First-principles data

crystal  symmetry  theory  remark  result
ordered InI₀.₇₅Br₀.₂₅  P2/c, monoclinic  r²SCAN+rVV10  -  energy above hull 35 meV/atom; cohesive energy 2.59 eV/atom; density 5.30 g/cm³; formation energy with spin-orbit coupling -0.527 eV/atom
Rb₄CaU₃S₁₂  Im-3m, cubic  r²SCAN+rVV10  -  energy above hull 62 meV/atom; cohesive energy 4.56 eV/atom; density 4.43 g/cm³; formation energy with spin-orbit coupling -1.562 eV/atom
BaY2Cl8  C2/c  r²SCAN+rVV10  -  energy above hull 32 meV/atom; cohesive energy 4.72 eV/atom; density 3.39 g/cm³
Na₅NpO₆  C2/m, monoclinic  r2SCAN  -  energy above hull 0.0 meV/atom; cohesive energy 4.50 eV/atom; density 4.83 g/cm³; formation energy with spin-orbit coupling -2.306 eV/atom
Na₂ZrBr₆  P-31m, trigonal  r²SCAN+rVV10  -  energy above hull 0.0 meV/atom; cohesive energy 3.59 eV/atom; density 3.75 g/cm³
Sr₂BiAlO₆  Fm-3m, cubic  r2SCAN  -  energy above hull 36 meV/atom; cohesive energy 5.12 eV/atom; density 6.72 g/cm³; formation energy with spin-orbit coupling -2.422 eV/atom
SrPbZn2O2S2  P3m1  r2SCAN  -  energy above hull 41 meV/atom; cohesive energy 3.96 eV/atom; density 5.62 g/cm³; formation energy with spin-orbit coupling -1.529 eV/atom
SrAl₂O(BO₃)₂  R32, rhombohedral  r2SCAN  -  energy above hull 23 meV/atom; cohesive energy 6.50 eV/atom; density 2.73 g/cm³
Ba₂US₆  P4₂/nmc, tetragonal  r²SCAN+rVV10  -  energy above hull 0.0 meV/atom; cohesive energy 4.99 eV/atom; density 5.02 g/cm³; formation energy with spin-orbit coupling -1.781 eV/atom
In2HfI2Br4  C2/m  r²SCAN+rVV10  -  energy above hull 13 meV/atom; cohesive energy 3.40 eV/atom; density 5.33 g/cm³; formation energy with spin-orbit coupling -1.080 eV/atom
Na₄H₂O  Pbam, orthorhombic  r2SCAN  -  energy above hull 45 meV/atom; cohesive energy 2.39 eV/atom; density 1.71 g/cm³
NaBa₄Al₂B₈O₁₈Cl₃  P4₂nm, tetragonal  r2SCAN  -  energy above hull 0.0 meV/atom; cohesive energy 6.28 eV/atom; density 3.66 g/cm³
Ba₇Ta₃O₁₅  P1, triclinic  r2SCAN  -  energy above hull 21 meV/atom; cohesive energy 6.36 eV/atom; density 6.97 g/cm³; formation energy with spin-orbit coupling -3.124 eV/atom
CsLiIn₂Cl₈  R-3, rhombohedral  r²SCAN+rVV10  -  energy above hull 50 meV/atom; cohesive energy 3.22 eV/atom; density 3.31 g/cm³
Sr5CaO6  C2/m  r2SCAN  -  energy above hull 17 meV/atom; cohesive energy 5.34 eV/atom; density 4.78 g/cm³
Ba₄Ti₃O₁₀  I4/mmm, tetragonal  r2SCAN  -  energy above hull 7 meV/atom; cohesive energy 6.33 eV/atom; density 6.03 g/cm³
C₄H₆N₆O₆  P-1, triclinic  r²SCAN+rVV10  -  energy above hull 493 meV/atom; cohesive energy 4.40 eV/atom; density 1.93 g/cm³
Ac₂TiVS₆  P2₁/c, monoclinic  r2SCAN  -  energy above hull 0.0 meV/atom; cohesive energy 5.43 eV/atom; density 5.60 g/cm³; formation energy with spin-orbit coupling -2.011 eV/atom
MgNH  P6/m, hexagonal  r2SCAN  -  energy above hull 6 meV/atom; cohesive energy 3.69 eV/atom; density 1.84 g/cm³
La2Tc2O9  P-1  r2SCAN  -  energy above hull 0.0 meV/atom; cohesive energy 6.01 eV/atom; density 5.90 g/cm³
Sr₃Ce₂ThN₆  C2/m, monoclinic  r2SCAN  -  energy above hull 3 meV/atom; cohesive energy 5.44 eV/atom; density 6.78 g/cm³; formation energy with spin-orbit coupling -1.446 eV/atom
CuFeV₄O₁₂  C2, monoclinic  r²SCAN+U  -  energy above hull 19 meV/atom; density 3.58 g/cm³
CaMg₂MnSe₄  I4/mmm, tetragonal  r2SCAN  -  energy above hull 56 meV/atom; cohesive energy 3.85 eV/atom; density 4.36 g/cm³
Ba₂AgUO₆  C2/m, monoclinic  r2SCAN  -  energy above hull 29 meV/atom; cohesive energy 5.66 eV/atom; density 7.34 g/cm³; formation energy with spin-orbit coupling -2.740 eV/atom
Zn₂CoWO₆  R3, rhombohedral  r²SCAN+U  -  energy above hull 57 meV/atom; density 7.26 g/cm³
Nd₃MoO₇  P2₁2₁2₁, orthorhombic  r²SCAN+U  4f levels left out  energy above hull 0.0 meV/atom; density 6.75 g/cm³; net moment without 4f moments 0.00 μB per formula unit
C₂₆H₂₄Cl₂N₈NiO₁₀S₂  P-1, triclinic  r²SCAN+rVV10  -  energy above hull 486 meV/atom; cohesive energy 4.70 eV/atom; density 1.79 g/cm³
Sr6La4Zn3Ru2O20  P1  r2SCAN  -  energy above hull 10 meV/atom; cohesive energy 5.54 eV/atom; density 6.14 g/cm³
Cr₂GeVS₆  R3, rhombohedral  r2SCAN  -  energy above hull 83 meV/atom; cohesive energy 4.17 eV/atom; density 3.99 g/cm³
EuAg₂Te₂  P-3m1, trigonal  r²SCAN+rVV10  -  energy above hull 15 meV/atom; cohesive energy 3.57 eV/atom; density 7.38 g/cm³; formation energy with spin-orbit coupling -0.813 eV/atom
Rb4PoS  R-3m  r²SCAN+rVV10  -  energy above hull 30 meV/atom; cohesive energy 2.59 eV/atom; density 3.54 g/cm³; formation energy with spin-orbit coupling -1.085 eV/atom
full-Heusler Fe2TaAl  Fm-3m  r2SCAN  -  energy above hull 0.0 meV/atom; cohesive energy 5.51 eV/atom; density 10.52 g/cm³; formation energy with spin-orbit coupling -0.293 eV/atom